Simulation summary

With DFT-r2SCAN, we obtain for Au2Ca3Sb (P-3m1, no. 164) a mean Bader charge (Ca) of 1.40 e, a mean Bader charge (Au) of -1.26 e and a mean Bader charge (Sb) of -1.69 e.
With r2SCAN+rVV10, we obtain for AlAsS4 (I-4, no. 82) a mean Bader charge (Al) of 2.33 e, a mean Bader charge (As) of 1.19 e and a mean Bader charge (S) of -0.88 e.
With DFT-r2SCAN, we obtain for Ni2PuGeH (Cmcm, no. 63) a mean Bader charge (Pu) of 1.40 e, a mean Bader charge (Ni) of -0.29 e, a mean Bader charge (Ge) of -0.38 e and a mean Bader charge (H) of -0.43 e.
Calculations on C18H30N8NiO10 (P-1, no. 2) with r2SCAN+rVV10 yield a mean Bader charge (Ni) of 1.35 e, a mean Bader charge (C) of 0.60 e, a mean Bader charge (O) of -1.28 e, a mean Bader charge (N) of -1.08 e and a mean Bader charge (H) of 0.31 e.
Calculations on InNaF4 (P3_1, no. 144) with DFT-r2SCAN yield a mean Bader charge (Na) of 0.92 e, a mean Bader charge (In) of 2.22 e and a mean Bader charge (F) of -0.78 e.
With DFT-r2SCAN, we obtain for Lu2Na2B2TeO10 (P2_1/c, no. 14) a mean Bader charge (Na) of 0.89 e, a mean Bader charge (Lu) of 2.27 e, a mean Bader charge (B) of 2.41 e, a mean Bader charge (Te) of 3.43 e and a mean Bader charge (O) of -1.46 e.
Calculations on Hf3Ru3SiP2 (P-62m) with DFT-r2SCAN yield a mean Bader charge (Hf) of 1.71 e, a mean Bader charge (Ru) of -0.77 e, a mean Bader charge (Si) of 0.01 e and a mean Bader charge (P) of -1.41 e.
With r2SCAN+rVV10, we obtain for elpasolite ErNaCs2Cl6 a mean Bader charge (Cs) of 0.88 e, a mean Bader charge (Na) of 0.88 e, a mean Bader charge (Er) of 2.12 e and a mean Bader charge (Cl) of -0.79 e.
With DFT-r2SCAN, we obtain for Al3Ga4InSr2 (P-4m2, no. 115) a mean Bader charge (Sr) of 1.37 e, a mean Bader charge (In) of -0.16 e, a mean Bader charge (Ga) of -1.27 e and a mean Bader charge (Al) of 0.83 e.
Calculations on ZnCu2MgLa (I-4m2, no. 119) with DFT-r2SCAN yield a mean Bader charge (La) of 1.42 e, a mean Bader charge (Mg) of 1.45 e, a mean Bader charge (Cu) of -1.14 e and a mean Bader charge (Zn) of -0.59 e.
With DFT-r2SCAN, we obtain for Cu2AsSe3 (Fdd2) a mean Bader charge (Cu) of 0.46 e, a mean Bader charge (As) of 0.54 e and a mean Bader charge (Se) of -0.49 e.
Calculations on Al2In3Ba3 (Cmcm, no. 63) with DFT-r2SCAN yield a mean Bader charge (Ba) of 1.14 e, a mean Bader charge (In) of -1.01 e and a mean Bader charge (Al) of -0.20 e.
Calculations on TiCu6GeSe8 (F-43m, no. 216) with DFT-r2SCAN yield a mean Bader charge (Cu) of 0.47 e, a mean Bader charge (Ti) of 1.66 e, a mean Bader charge (Ge) of 0.94 e and a mean Bader charge (Se) of -0.68 e.
With r2SCAN+rVV10, we obtain for C10H8Cl4N2Re (Pc, no. 7) a mean Bader charge (N) of -1.33 e, a mean Bader charge (H) of 0.12 e, a mean Bader charge (Re) of 1.92 e, a mean Bader charge (C) of 0.20 e and a mean Bader charge (Cl) of -0.56 e.
With r2SCAN+rVV10, we obtain for ZnLa6N2 (I4/mmm, no. 139) a mean Bader charge (La) of 0.85 e, a mean Bader charge (Zn) of -1.54 e and a mean Bader charge (N) of -1.79 e.
With DFT-r2SCAN, we obtain for copper diphosphide (C2/c, no. 15) a mean Bader charge (Cu) of 0.35 e and a mean Bader charge (P) of -0.18 e.
With DFT-r2SCAN, we obtain for La3PtGa3 (C2/m) a mean Bader charge (La) of 1.35 e, a mean Bader charge (Pt) of -1.63 e and a mean Bader charge (Ga) of -0.80 e.
With DFT-r2SCAN, we obtain for AuPd3Ca4 (P4/mmm, no. 123) a mean Bader charge (Ca) of 1.35 e, a mean Bader charge (Pd) of -1.35 e and a mean Bader charge (Au) of -1.35 e.
With r2SCAN+rVV10, we obtain for Cs3As2Cl9 (P-3m1, no. 164) a mean Bader charge (Cs) of 0.88 e, a mean Bader charge (As) of 1.36 e and a mean Bader charge (Cl) of -0.60 e.
With DFT-r2SCAN, we obtain for ScSr2SbO6 (I4/m, no. 87) a mean Bader charge (Sr) of 1.63 e, a mean Bader charge (Sc) of 2.11 e, a mean Bader charge (Sb) of 3.07 e and a mean Bader charge (O) of -1.41 e.
Calculations on YGa5 (Cmmm) with DFT-r2SCAN yield a mean Bader charge (Y) of 1.52 e and a mean Bader charge (Ga) of -0.30 e.
With DFT-r2SCAN, we obtain for PtMg2Si2 (P4/mbm, no. 127) a mean Bader charge (Mg) of 1.62 e, a mean Bader charge (Pt) of -1.98 e and a mean Bader charge (Si) of -0.63 e.
With DFT-r2SCAN, we obtain for PtSrGe (I4_1md, no. 109) a mean Bader charge (Sr) of 1.43 e, a mean Bader charge (Pt) of -1.27 e and a mean Bader charge (Ge) of -0.15 e.
With DFT-r2SCAN, we obtain for W3Mo5 (Amm2) a mean Bader charge (W) of -0.12 e and a mean Bader charge (Mo) of 0.07 e.
With r2SCAN+rVV10, we obtain for C10H19N2O4P (P2_1, no. 4) a mean Bader charge (C) of 0.42 e, a mean Bader charge (H) of 0.04 e, a mean Bader charge (P) of 3.50 e, a mean Bader charge (O) of -1.29 e and a mean Bader charge (N) of -1.62 e.
With DFT-r2SCAN, we obtain for Ru6HfCaB4 (Pmmm, no. 47) a mean Bader charge (Ca) of 1.35 e, a mean Bader charge (Hf) of 1.72 e, a mean Bader charge (Ru) of -0.33 e and a mean Bader charge (B) of -0.27 e.
Calculations on SrPt2SnSb (P4/nmm) with DFT-r2SCAN yield a mean Bader charge (Sr) of 1.44 e, a mean Bader charge (Pt) of -1.16 e, a mean Bader charge (Sn) of 0.53 e and a mean Bader charge (Sb) of 0.34 e.
With DFT-r2SCAN, we obtain for ZrPaBa2O6 (P4/mmm, no. 123) a mean Bader charge (Ba) of 1.57 e, a mean Bader charge (Pa) of 2.68 e, a mean Bader charge (Zr) of 2.55 e and a mean Bader charge (O) of -1.39 e.
With DFT-r2SCAN, we obtain for BaAg2In9 (P6/mmm) a mean Bader charge (Ba) of 1.27 e, a mean Bader charge (Ag) of -0.52 e and a mean Bader charge (In) of -0.03 e.
With r2SCAN+U, we obtain for RuCuSrO6 (C2, no. 5) a mean Bader charge (Sr) of 1.71 e, a mean Bader charge (Cu) of 1.33 e, a mean Bader charge (Ru) of 2.36 e and a mean Bader charge (O) of -0.90 e.
Calculations on YLa2SbO7 (Imma, no. 74) with DFT-r2SCAN yield a mean Bader charge (La) of 2.17 e, a mean Bader charge (Y) of 2.25 e, a mean Bader charge (Sb) of 3.05 e and a mean Bader charge (O) of -1.38 e.
With r2SCAN+U, we obtain for MnNiNd2O6 double perovskite a mean Bader charge (Nd) of 2.22 e, a mean Bader charge (Ni) of 1.34 e, a mean Bader charge (Mn) of 1.97 e and a mean Bader charge (O) of -1.29 e.